Task: estimate the MACE-MPA-0 (machine-learned potential) result for monoclinic ZrSn2GeSi2N8 in Pm.
Answer: volume of the unit cell 193.7 Å³ and number of atoms in the cell 14

Task: estimate the DFT (r2SCAN) result for trigonal Pt2AgTe3 in P-3m1.
Answer: unit-cell volume (Z = 2) 294.7 Å³

Task: estimate the AM05 result for tetragonal RbNiSe2 in I-4m2.
Answer: cell volume 201.4 Å³ and number of formula units Z 2

Q: What does SevenNet-0+D3(BJ) (machine-learned potential) give for orthorhombic HfTi2Ni3Sn3 in Imm2?
A: The volume of the conventional unit cell is 315.2 Å³, the number of formula units Z is 2 and the volume per atom is 17.51 Å³.

Task: estimate the DFT (PBEsol) result for triclinic Pt8SeS7 in P1.
Answer: volume of the conventional unit cell 274.0 Å³, number of atoms in the cell 16 and volume per atom 17.13 Å³

Task: estimate the DFT (PBE) result for LiYPdPb in F-43m.
Answer: cell volume (Z = 4) 321.0 Å³

Q: What does DFT (r2SCAN) give for ThIn3 in Pm-3m?
A: The unit cell volume is 105.4 Å³ and the number of atoms in the cell is 4.

Task: estimate the DFT (r2SCAN) result for rhombohedral CsTaF6 in R-3.
Answer: unit cell volume (hexagonal axes) 435.8 Å³ and number of formula units Z 3

Q: What does r²SCAN+D3(BJ) give for hcp Na?
A: The volume of the unit cell (2 atoms) is 72.60 Å³.

Task: estimate the DFT (r2SCAN) result for monoclinic Y3CuO5 in P21/m.
Answer: volume of the conventional unit cell (36 atoms) 546.5 Å³

Task: estimate the DFT (PBE) result for RbKMg2F6 in Fm-3m.
Answer: cell volume V 547.8 Å³ and number of formula units Z 4

Task: estimate the DFT (PBEsol) result for Ta2Ni3Zn in P63/mmc.
Answer: volume of the unit cell (12 atoms) 154.6 Å³ and volume per atom 12.89 Å³

Q: What does PET-OMAD-S (machine-learned potential) give for orthorhombic Sc4GeSe3 in Cmmm?
A: The unit-cell volume (16 atoms) is 318.0 Å³.

Task: estimate the DFT (r2SCAN) result for orthorhombic AuCrO2 in Cmcm.
Answer: volume of the unit cell 191.2 Å³ and number of atoms in the cell 16

Task: estimate the BEEF-vdW result for β-SrCN2 in R-3m.
Answer: volume of the conventional unit cell (hexagonal axes) 213.2 Å³ and number of formula units Z 3

Q: What does DFT (PBEsol) give for orthorhombic TaMo3 in Immm?
A: The cell volume (Z = 2) is 126.8 Å³.

Q: What does WC give for orthorhombic AgCuS in Cmcm (remark: doubtful: it relaxed to a cell whose proportions differ from the given one's by over 8%)?
A: The conventional cell volume is 205.4 Å³ and the number of formula units Z is 4.

Q: What does DFT (r2SCAN) give for hexagonal La2O3?
A: The conventional cell volume is 81.90 Å³, the number of atoms in the cell is 5 and the volume per atom is 16.38 Å³.

Task: estimate the hybrid DFT (HSE06) result for Na2PbSb2 in Ibam.
Answer: unit-cell volume (20 atoms) 706.7 Å³

Task: estimate the DFT (r2SCAN) result for cubic VRuIrGa in F-43m.
Answer: volume of the conventional unit cell (16 atoms) 218.2 Å³ and volume per atom 13.64 Å³

Q: What does DFT (PBEsol) give for orthorhombic Cu4CdHgCl8 in Amm2?
A: The unit cell volume (28 atoms) is 642.7 Å³.

Task: estimate the DFT (PBE) result for monoclinic InGaAl2P4 in Cm.
Answer: cell volume 354.1 Å³ and number of atoms in the cell 16

Task: estimate the PET-OMat-S (machine-learned potential) result for orthorhombic KLaSi4 in Pmmm.
Answer: cell volume V (6 atoms) 158.7 Å³

Task: estimate the PET-OMat-S (machine-learned potential) result for orthorhombic PdNiGe in Pmn21 (remark: doubtful: it relaxed to a cell whose proportions differ from the given one's by over 8%).
Answer: volume of the unit cell 167.7 Å³, number of atoms in the cell 12 and volume per atom 13.98 Å³